Simulation summary

Calculations on BaEr2CuO5 [Immm] with DFT-PBEsol yield a largest single-site spin moment (m_max) of 2.846 μ_B. Calculations on Au5NiSb [P4/mmm] with PET-OMat-S (machine-learned potential) yield a C44 of 22.43 GPa, a Poisson's ratio (Voigt–Reuss–Hill average) of 0.418, a longitudinal sound speed in the polycrystalline material of 3.000 km/s, an aggregate shear-wave velocity VS of 1.127 km/s and a Debye characteristic temperature from elastic data of 142.3 K. Calculations on Ba2In2Se5 [Pbca] with DFT-PBE yield a ΔEf of -1.28 eV atom⁻¹. Calculations on C10H8CdN2O4S [P-421m] with DFT-HSE06 yield a calculated direct band gap of 3.40 eV and a calculated Eg (with SOC) of 3.40 eV. With B3LYP, we obtain for BaSO4 [Pnma] a calculated band-gap energy of 8.15 eV. Calculations on Zr2VRh [P4/mmm] (at the lattice parameters of Ta2VRh) with DFT-r2SCAN yield a mean distance to the closest neighbouring atom of 2.727 Å and an average of the 14 shortest interatomic distances from the Zr site of 2.910 Å. Calculations on LiNpRh2 [P4/mmm] with DFT-r2SCAN yield a calculated band-gap energy of 0.00 eV. With DFT-r2SCAN, we obtain for Mg6CoGa2 [Imm2] a D(EF) of 0.35 per eV per atom. Calculations on AlBP2 [Pmn21] ([001] axis strained uniaxially by +2.4%) with evGW0@r²SCAN yield a calculated minimum vertical band gap of 1.632 eV. Calculations on Y2CoGa8 [P4/mmm] with DFT-r2SCAN yield a D(EF) of 0.33 per eV per atom. Calculations on NaTcF5 [C2/c] with r²SCAN shifted to the HSE06 gap yield an E_onset (direct absorption, α = 1/μm) of 4.32 eV, a calculated offset of the absorption onset above the band gap of 0.83 eV, an E_onset (direct absorption, α = 10/μm) of 4.47 eV, an α_direct at λ = 589 nm of 0.00 per μm and a photovoltaic efficiency limit of a 0.5 μm film from direct optical transitions of 0.0 %. With DFT-r2SCAN, we obtain for KCuHfSe2S [Cmcm] a Bader partial charge averaged over K sites of 0.83 e, a Bader partial charge averaged over Cu sites of 0.39 e, a Bader partial charge averaged over Hf sites of 2.14 e, a Bader partial charge averaged over Se sites of -1.09 e and a Bader partial charge averaged over S sites of -1.17 e.